Calculated properties

NaCaBN2 (space group I4mm) by r2SCAN => formation energy -1.07 eV per atom
BaHo2NiO5 (space group P4/mbm) by HSE06 (remark: 4f levels left out) => theoretical least direct gap 4.48 eV
ZnBaO<sub>2</sub> (space group P3<sub>1</sub>21) by a calculation of effective masses (r2SCAN on HSE06's structure, without spin-orbit coupling) => hole mass in the lightest direction 4.44 mₑ, hole mass in the heaviest direction 4.97 mₑ, holes' distance to the next band at their edge 0.06 eV, electrons' least distance to the next band, among the states near their edge 1.53 eV, holes' least distance to the next band, among the states near their edge 0.00 eV
Zn<sub>2</sub>KRbF<sub>6</sub> (space group Fm-3m) by PBE => static dielectric constant 9.7
Ti<sub>2</sub>CaSrO<sub>6</sub> (space group Pmc2<sub>1</sub>) by r2SCAN => formation energy -3.44 eV per atom
Ac3GaO6 (space group Cmc21) by r2SCAN => magnetic moment 0.00 μB per atom
GaH<sub>6</sub>P<sub>3</sub>O<sub>6</sub> (space group R-3) by r2SCAN => highest vibration at Γ, without the longitudinal shift 2506 cm⁻¹, strongest Raman line between 700 and 1400 cm⁻¹ 1095 cm⁻¹, scattering efficiency of the strongest Raman line between 700 and 1400 cm⁻¹ 69.3 10⁻⁹ per cm and steradian, scattering efficiency of all the Raman lines between 700 and 1400 cm⁻¹, longitudinal ones aside 182.5 10⁻⁹ per cm and steradian, share of the strongest Raman line between 700 and 1400 cm⁻¹ in the spectrum's area 10 %
zinc-blende ZnSe (space group F-43m), ε = +2% along [001], all other strain components zero by PBE => hole mass (harmonic mean over directions) 0.200 m_e, energy relative to the unstrained cell 2.373 meV/atom, uniaxial stress, positive in tension 1.569 GPa; vs measured: unstrained ZnSe (F-43m): hole mass 0.6 m_e (density-of-states)